Calculated properties

| Compound | Symmetry | Theory | Result |
|---|---|---|---|
| SSe2Sn6Te3 | C2, No. 5 | rev-vdW-DF2 | unit cell volume (Z = 2) 745.4 Å³; volume per atom 31.06 Å³ |
| SrPbF6 | P312 | r2SCAN | unit cell volume (8 atoms) 144.8 Å³; volume per atom 18.09 Å³ |
| Ru2Cu | I4/mmm | r²SCAN+SOC | unit cell volume (6 atoms) 78.25 Å³; volume per atom 13.04 Å³ |
| Na2OSb2Ti2 | I4/mmm, No. 139 | LDA | unit cell volume (Z = 2) 267.8 Å³ |
| gold mercury gallium sulfide AuHg2GaS4 | I-42m, No. 121 | BLYP | unit cell volume (16 atoms) 422.0 Å³ |
| calcium bismuth uranium nitride CaBiUN2 | Cmcm, No. 63 | r²SCAN+rVV10 | unit cell volume (Z = 4) 400.8 Å³; volume per atom 20.04 Å³ |
| Heusler GaRu2V | - | PBEsol | unit cell volume 210.6 Å³; number of atoms in the cell 16 |
| As2C2Hf3Nb | P3m1, No. 156 | r2SCAN | unit cell volume (8 atoms) 123.1 Å³ |
| Cd4SSe2Te | P-4m2, No. 115 | PBEsol | unit cell volume (8 atoms) 229.7 Å³ |
| manganese zinc telluride MnZn3Te4 | P-42m, No. 111 | PBEsol | unit cell volume (8 atoms) 226.4 Å³ |
| niobium molybdenum rhenium sulfide Nb2MoReS8 | Pmm2, No. 25 | r²SCAN+rVV10 | unit cell volume 222.7 Å³; number of atoms in the cell 12 |
| magnesium cadmium zinc telluride MgCd4Zn2Te7 | Imm2, No. 44 | PBEsol | unit cell volume 902.5 Å³; number of atoms in the cell 28 |